Calculations on MoAl5 in P6322 with DFT-PBEsol yield a volume of the conventional unit cell (12 atoms) of 182.0 Å³ and a volume per atom of 15.17 Å³. Calculations on monoclinic K2MgZrS4 in P2/m with r2SCAN+rVV10 yield a volume of the conventional unit cell of 182.2 Å³ and a number of formula units Z of 1. Calculations on monoclinic MgMnF4 in Cm with r2SCAN+U yield a volume of the conventional unit cell of 273.1 Å³, a number of formula units Z of 4 and a volume per atom of 11.38 Å³. With PET-OMat-S (machine-learned potential), we obtain for rhombohedral Ca4LiSn2 in R-3m a volume of the conventional unit cell (hexagonal axes, Z = 3) of 650.8 Å³. Calculations on Cd4SSe3 in Cm with RPBE yield a volume of the conventional unit cell of 472.6 Å³, a number of atoms in the cell of 16 and a volume per atom of 29.53 Å³. Calculations on orthorhombic Zn2BiSb3 in P212121 with r2SCAN+rVV10 yield a volume of the conventional unit cell (Z = 4) of 758.4 Å³. Calculations on Cu3As in P63/mmc with rev-vdW-DF2 yield a volume of the conventional unit cell of 111.9 Å³, a number of atoms in the cell of 8 and a volume per atom of 13.99 Å³. Calculations on cubic ScRhNiIn in F-43m with DFT (r2SCAN) yield a volume of the conventional unit cell (16 atoms) of 253.6 Å³. Calculations on orthorhombic RbK3Br4F4 in Amm2 with optB88-vdW yield a volume of the conventional unit cell (24 atoms) of 586.8 Å³. With DFT (r2SCAN), we obtain for monoclinic Mg8Rh2Cu in C2/m a volume of the conventional unit cell (Z = 2) of 390.5 Å³ and a volume per atom of 17.75 Å³. Calculations on tetragonal Hf3TiC4 in P4/mmm with WC yield a volume of the conventional unit cell of 94.56 Å³ and a number of formula units Z of 1. With PET-OMat-S (machine-learned potential), we obtain for hexagonal AgCuAl2 in P-6m2 a volume of the conventional unit cell (4 atoms) of 60.86 Å³ and a volume per atom of 15.22 Å³.